Within r2SCAN+rVV10, K6Po2O (P-3m1) is found to have an avg. Bader vol. (K) of 23.7 Å3, an avg. Bader vol. (Po) of 67.4 Å3 and an avg. Bader vol. (O) of 22.2 Å3.

Within r2SCAN meta-GGA, AgAlSiO4 (I-4) (at 600 K) is found to have a median heat-carrier MFP of 1.9 nm, a median phonon group velocity (heat-carrying modes) of 2.6 km s⁻¹ and a κ-weighted median phonon relaxation time of 0.78 ps.

MgS (R3m) (at 600 K) was studied in r2SCAN meta-GGA, where its 3rd-order/2nd-order force ratio in percent for thermal displacements with classical statistics equals 29, its % of heat-carrying phonon scattering from 4ph processes equals 22 and its percentage of lattice thermal conductivity from wave-like tunnelling equals 3.

Within SevenNet-l3i5 (machine-learned potential), Sr2Mn2OTe2F2 (I4/mmm) (on the lattice of Sr2Mn2OSe2F2) is found to have a frequency of the lowest Γ-point optical mode (negative values denote imaginary frequencies) of 69.68 1/cm.

Ni3Pt4In (Pmma) was studied in r2SCAN meta-GGA, where its ρλ along the worst axis equals 16.6 ×10⁻¹⁶ Ω m² and its transport spin polarization equals 70 %.

Within HSE06 hybrid DFT, Ag5Cl2F5 (P-1) is found to have a calculated smallest direct gap of 0.40 eV.

Ca2PdAl3 (R-3m) was studied in r2SCAN meta-GGA (remark: metallic, and in good metals electrons carry most of the heat), where its Wiedemann–Franz electronic thermal conductivity at room temperature equals 49 W/mK, its bulk modulus divided by modulus of rigidity equals 1.47, its vl equals 6.15 km s⁻¹, its shear sound velocity equals 3.67 km s⁻¹, its mean sound velocity vm equals 4.06 km s⁻¹, its Debye temperature θD equals 445 K and its lower limit of lattice thermal conductivity equals 1.0 W/mK.

Within r2SCAN+rVV10 with HSE06 band edges, Pnma MoO3(100) on Fm-3m PbTe(110) is found to have a VBO (film relative to the substrate) of -3.21 eV and a CBO (film relative to the substrate) of -0.388 eV.

wurtzite-derived Zn3MoN4 (at 300 K) was studied in r2SCAN meta-GGA, where its κph ∥ a equals 30 W/mK, its b-axis lattice thermal conductivity equals 29 W/mK and its lattice thermal conductivity along the c axis equals 35 W/mK.

Within r2SCAN + SOC, W2MoSe4S2 (P3m1) (remark: The undoped crystal's own electrons and holes change the coefficient by 10 μV/K or more up to 10¹⁸ per cm³ at 600 K and up to 10¹⁹ at 900 K, and the second set's often at heavier doping and lower temperature too. Those values, of which some even have their sign reversed, hang on the gap, and on giving electrons and holes the same relaxation time. r2SCAN usually makes a gap too narrow. HSE06 gives these bands a gap of 0.84 eV) is found to have a thermopower of the undoped material at 600 K assuming DOS-proportional scattering of -207 μV K⁻¹ and a thermopower of the undoped material at 900 K assuming DOS-proportional scattering of -212 μV K⁻¹.

BaPdF6 (R-3) was studied in r2SCAN + SOC, where its valence-band spin splitting equals 0.00 meV, its valence-band spin-splitting coefficient α equals 0.00 eV Å, its magnitude of the conduction-band spin splitting equals 0.00 meV and its conduction-band spin-splitting coefficient α equals 0.00 eV Å.

Bi6TaO12 (R-3) was studied in r2SCAN meta-GGA, where its B0 equals 76 GPa.

Within r2SCAN meta-GGA, NbCoPd (Cmcm) is found to have a maximum sphere-projected spin moment of 1.43 Bohr magnetons.

Within r2SCAN meta-GGA, Cu4Au3Ga4 (P1) is found to have a ρλ along the worst axis of 18.1 ×10⁻¹⁶ Ω m².

Within r2SCAN + SOC, electrons in CaPbO3 (Pnma) is found to have a S (600 K, doping 1e+18 cm⁻³) of -491 μV K⁻¹, a S (600 K, doping 1e+19 cm⁻³) of -296 μV K⁻¹ and a S (600 K, doping 1e+20 cm⁻³) of -124 μV K⁻¹.

BaZrTeO6 (P-31c) was studied in r2SCAN meta-GGA, where its ΔHf equals -2.5 eV atom⁻¹.

the (1 1 1) L21 Ni2ZrGa surface (top layer Zr, then Ni and, on the other side, top layer Ni, then Ga) was studied in r2SCAN meta-GGA, where its surface energy averaged over both terminations equals 1.96 J m-2 and its mean tensile surface stress τ (in-plane average) equals 5.2 N/m.

Within HSE06 + SOC, ThOS (P4/nmm) is found to have an intrinsic a-axis conductivity per unit relaxation time (σa/τ) at T = 900 K of 3.9e-05 ×10¹⁸ per Ω m s and a σc/τ (undoped, 900 K) of 2e-05 ×10¹⁸ per Ω m s.

Within r2SCAN meta-GGA, the (01-12) surface of Sc4Ru3Al (R-3m) (ending in RuAl over 2 Sc) is found to have a work function Φ of 4.0 eV.

Within r2SCAN+rVV10, PtSb(10-10) (P6_3/mmc) on Hg2GeSe4(210) (I-4) is found to have a minimum interfacial distance of 2.52 angstrom and an interface dipole of -0.59 eV.

Within r2SCAN+rVV10 with HSE06 band edges, the LiCoO2(10-14) (R-3m)/BaTiO3(100) (P4mm) heterojunction is found to have a VBO (film relative to the substrate) of 0.761 eV and a CBO (film relative to the substrate) of 1.73 eV.

Within vdW-DF, Al2CO (R-3m) (remark: without LO-TO splitting) is found to have a highest phonon wavenumber at q = 0 (without LO–TO splitting) of 735 1/cm.

InAlSe2S (Cc) was studied in r2SCAN+rVV10, where its theoretical density equals 4.26 g/cm³, its energy relative to competing phases equals 44 meV/atom and its cohesion energy equals 3.86 eV atom⁻¹.

Within r2SCAN meta-GGA, a CoSi contact to 3C-SiC(110) is found to have an interface energy of 2.80 J m-2.

Within r2SCAN meta-GGA, Sc3TlB (Pm-3m) is found to have an ε′(633 nm) of 5.1 and an imaginary part of the dielectric constant at a wavelength of 633 nm of 12.

Within r2SCAN meta-GGA, Pd7CuP2 (I4/mmm) is found to have an ε′(633 nm) of -2.9 and an imaginary part of the dielectric constant at a wavelength of 633 nm of 15.

Mg replacing Ga in CaGaO(BO3) (Ccc2) was studied in r2SCAN with HSE06 band edges (remark: further charges may be stable), where its acceptor ionization energy (0/-) equals 2.19 eV and its acceptor level (0/-) below Ec equals 3.67 eV.

Within r2SCAN meta-GGA, the 99Ru Mössbauer parameters of ScRu3B4 (Cmcm) is found to have a ⟨δ⟩ relative to Ru metal of -0.15 mm/s.

Within r2SCAN meta-GGA, CaMgIn6 (P-6m2) is found to have a ρλ along the worst axis of 11.2 ×10⁻¹⁶ Ω m².

Within r2SCAN meta-GGA, the (1 0 1) Cu2PS4 surface (I-42m) is found to have a surface energy γ of 0.3 J m-2.

S replacing Se in LaSe2 (P2_1/c) (site 4e at 0.13 0.74 0.13, in the growth that favours it most) was studied in r2SCAN+rVV10 with HSE06 band edges, where its charge-state 0 formation energy (EF at the VB maximum) equals 0.06 eV.

Pd3In2 (P63/mmc) was studied in r2SCAN meta-GGA, where its ρλ along the worst axis equals 29.7 ×10⁻¹⁶ Ω m².